First-principles data

KS₂Sb (space group R3̄m) by PET-MAD-S 1.6+D3(BJ) (machine-learned potential) => volume of the unit cell (hexagonal axes, 12 atoms) 309.3 Å³
AlAs₅Ga₂In₂ (space group R3m) by PBEsol => volume of the unit cell (hexagonal axes) 748.1 Å³, number of formula units Z 3
Ag₂CaSe₄ (space group I4₁/a) by r2SCAN => volume of the unit cell (Z = 4) 690.1 Å³, volume per atom 24.65 Å³
PdS₄Se₂Ta₂ (space group Cm) by PBE+D3(BJ) => volume of the unit cell 352.7 Å³, number of formula units Z 2
LiNbS₂ (space group P6̄m2) by PBEsol => volume of the unit cell 63.23 Å³, number of atoms in the cell 4, volume per atom 15.81 Å³
La₂O₆S (space group C2/c) by LAK => volume of the unit cell 505.4 Å³, number of formula units Z 4
La₂Mg₁₂O₁₅ (space group P4̄m2) by r2SCAN+U => volume of the unit cell (Z = 1) 323.4 Å³
GeHg₄Se₈Sn (space group C2) by PBE => volume of the unit cell 816.6 Å³, number of formula units Z 2
TaNbCr2Mo8 (space group C2/m) by r2SCAN => volume of the unit cell 367.8 Å³, number of atoms in the cell 24
PSn (space group I4/mmm) by r2SCAN => volume of the unit cell (8 atoms) 186.7 Å³
Ag₃CaGa₂ (space group Cmmm) by r2SCAN => volume of the unit cell (Z = 2) 233.5 Å³, volume per atom 19.46 Å³
HgZn4Se4Te (space group Imm2) by Stillinger-Weber (force field) => volume of the unit cell (20 atoms) 496.3 Å³